HfTiC2 (R-3m) was studied in r2SCAN, where its unit cell volume (hexagonal axes) equals 136.0 Å³ and its number of formula units Z equals 3.
Within r2SCAN, alpha-SnTe is found to have a cell volume V (hexagonal axes) of 195.5 Å³ and a number of formula units Z of 3.
Within rev-vdW-DF2, Bi2OS2 (P4/nmm) is found to have a unit cell volume of 219.7 Å³, a number of formula units Z of 2 and a volume per atom of 21.97 Å³.
Within MACE-MPA-0 (machine-learned potential), Li3Ag3NAs (P3m1) is found to have a volume of the unit cell of 124.0 Å³, a number of atoms in the cell of 8 and a volume per atom of 15.50 Å³.
Cs2AgInBrCl5 (I4mm) was studied in MACE-MPA-0 (machine-learned potential), where its cell volume V equals 630.0 Å³ and its number of atoms in the cell equals 20.
Within r2SCAN, NpNi2Ge2 (I4/mmm) is found to have a cell volume V of 160.7 Å³ and a number of atoms in the cell of 10.
Zn2Y2Cu2As3P (Cm) was studied in r2SCANh+SOC, where its cell volume (20 atoms) equals 380.8 Å³.
Within r2SCAN, TiW3Co8 (P-4m2) is found to have a cell volume V of 147.9 Å³, a number of atoms in the cell of 12 and a volume per atom of 12.33 Å³.
Within r2SCAN, LaReH10 (P-6m2) is found to have a volume of the unit cell of 91.32 Å³, a number of atoms in the cell of 12 and a volume per atom of 7.610 Å³.
Sr5FeTi4O15 (C2/m) was studied in r2SCAN+U, where its volume of the unit cell equals 594.5 Å³ and its number of formula units Z equals 2.
NaAcO2 (I4_1/amd) was studied in r2SCAN, where its unit cell volume (16 atoms) equals 292.3 Å³.
CsMoFeP2 (I-4m2) was studied in PET-OMat-S (machine-learned potential), where its cell volume V equals 230.5 Å³ and its number of formula units Z equals 2.
CdAlBiTe (R3m) was studied in r2SCAN+rVV10, where its cell volume (hexagonal axes, 12 atoms) equals 409.0 Å³.
PdPtNi2GeSi (P4mm) was studied in optPBE-vdW, where its cell volume equals 81.61 Å³ and its number of formula units Z equals 1.
Ag2ClF (P4/mmm) was studied in PBE, where its cell volume (4 atoms) equals 75.57 Å³.
Within r2SCAN, BaGa4As4O13 (I-4) is found to have a conventional cell volume (Z = 2) of 878.2 Å³.